Simulation summary

r²SCAN gives a randomly substituted solid solution of (CrxFe1−x)2B (x = 0.25) (No. 140) (remark: The cell didn't keep the structure that is given, since the atoms of one kind of site moved 0.09 Å together, so its values are those of a distorted form) a mixing energy of 49.8 meV/atom, an enthalpic interaction parameter of 0.399 eV per shared site, a net spin magnetization of 1.13 μB per atom, a D_calc of 7.26 g/cm3 and a volume expansion relative to Vegard's rule of 0.3 %.
r²SCAN predicts that La5CS4 (No. 87) has an imaginary part of the interband dielectric function at 3 eV of 2.8 and an imaginary part of the interband dielectric function at 5 eV of 4.6.
r²SCAN predicts that TaZnAl (No. 129) (same cell size and shape as TaAuAl) has an e-ph resistivity at room temperature (I ∥ ab) of 21.24 μΩ·cm, a phonon-induced electrical resistivity in the c direction at room temperature of 51.46 μΩ·cm, an electron-phonon mass enhancement parameter λ of 0.562 and an electron MFP at room temperature of 5.088 nm.
r2SCAN+rVV10 predicts that NiAgSb6 (No. 12) has a 3d-projected local density of states at the Fermi level per eV per nickel atom of 0.65, a 4d-projected local density of states at the Fermi level per eV per silver atom of 0.15, a 5s-projected local density of states at the Fermi level per eV per antimony atom of 0.069 and a 5p-projected local density of states at the Fermi level per eV per antimony atom of 0.41.
r²SCAN gives TiP (P63/mmc) a titanium 3d occupation number per atom of 2.9, a DOS-weighted average of E − EF over occupied Ti 3d states of -2.62 eV, a phosphorus 3p occupation number per atom of 3.9 and a DOS-weighted average of E − EF over occupied P 3p states of -3.71 eV.
r²SCAN gives Cu3Si (No. 47) a V/N of 11.8 A^3/atom.
r²SCAN predicts that In3GaV4O16 (No. 5) has a mh* (harmonic average over directions) of 1.275 m0.
r²SCAN gives Au7P10I (No. 189) a C11 of 145 GPa, a C12 of 46.3 GPa, a C13 of 38.9 GPa, a C33 of 288 GPa and a C44 of 19.7 GPa.
HSE gives the point defect Se_i in orthorhombic Bi2Se3 (remark: further charges may be stable) a (4+/2+) level relative to the valence band maximum of 0.27 eV, a (4+/2+) level's depth below the conduction band minimum of 1.26 eV, a (2+/0) level relative to the valence band maximum of 0.72 eV, a (2+/0) level's depth below the conduction band minimum of 0.81 eV, a (0/2-) level relative to the valence band maximum of 1.34 eV and a (0/2-) level's depth below the conduction band minimum of 0.19 eV.
r²SCAN predicts that Pd8AuIn2 (No. 12) has a V/N of 16.0 A^3/atom.
r²SCAN predicts that HgTeS3 (No. 9) has an enthalpy of formation of -0.01 eV/atom.
r²SCAN gives the Vac_In-Be_Ga complex in CuAu-type In0.5Ga0.5As (modeled as an ordered alloy) (remark: Be_Ga–v_In can rearrange into a lower defect; v_In can rearrange into a lower defect) a pair binding energy for Be_Ga⁻ + Vac_In⁻ → (Be_Ga-Vac_In)²⁻ (energy released on pairing) of -0.23 eV.
r²SCAN predicts that the point defect N_i in Cu7Si (No. 225) has a relaxation volume Ω_rel of an interstitial nitrogen atom of 9.2 Å^3 and a M_tot(host cell + one N atom) − M_tot(host cell) of 0.00 μB.
r²SCAN predicts that NiCuAl2 (No. 44) (under biaxial strain of +3% in the (001) plane) has a V/N of 13.1 A^3/atom.
r2SCAN with HSE06 band edges gives Fe on Zn's site in stannite CuZn2GaSe4 (I-42m) (in the growth that favours it most) (remark: further charges may be stable) an energy of formation for net charge +1 with the electron chemical potential at the VBM of -0.28 eV, an energy of formation for net charge 0 with the electron chemical potential at the VBM of 0.23 eV and an energy of formation for net charge -1 with the electron chemical potential at the VBM of 2.02 eV.
r²SCAN predicts that SrCaMg2Ni (No. 123) has a saturation magnetization of 0.048 T and a spin polarization ratio at the Fermi level of 15 %.
r2SCAN+rVV10 predicts that K2NaTlP2 (Ibam) has a magnitude of CQ(Na) of 1.67 MHz, a Na NQR frequency ν_NQR (highest line) of 0.848 MHz, an electric field gradient Vzz at Tl of 3.71 ×10²¹ V/m², a Tl quadrupolar asymmetry parameter ηQ of 0.26, an electric field gradient Vzz at P of -8.31 ×10²¹ V/m² and a P quadrupolar asymmetry parameter ηQ of 0.01.
r²SCAN gives Cu2CdSnSe3Te (No. 8) (under biaxial strain of -0.5% in the (010) plane) a lowest zone-center optical phonon frequency (negative if imaginary) of 46.15 cm⁻¹.
HSE gives AgAlS2 (No. 156) (under biaxial strain of -0.8% in the (11-20) plane) a strain along the (11-20) plane normal of 0.629 %.
r2SCAN+rVV10 with HSE06 band edges gives the BiOCl/MoSi2N4 vdW heterojunction a band offset CBM(BiOCl) − CBM(MoSi2N4) of -1.14 eV.
HSE predicts that Ag2HgGeSSe3 (No. 8) ((001)-plane biaxial strain: +1%, cell clamped out of plane) has a calculated Eg^dir of 0.701 eV.
r²SCAN predicts that GdBe2Ge2 (No. 139) has a D_calc of 6.70 g/cm3, an energy relative to competing phases of 89 meV/atom, an atomisation energy per atom of 4.22 eV/atom and a density of states at the Fermi level of 0.29 per eV per atom.
r²SCAN gives Sr2Cu3ZnGe4 (P-4m2) an imaginary part of the interband dielectric function at 3 eV of 12 and an imaginary part of the interband dielectric function at 5 eV of 7.8.
r²SCAN gives BaLa5In3 (No. 189) a saturation magnetization of 0.073 T and a spin polarization ratio at the Fermi level of 47 %.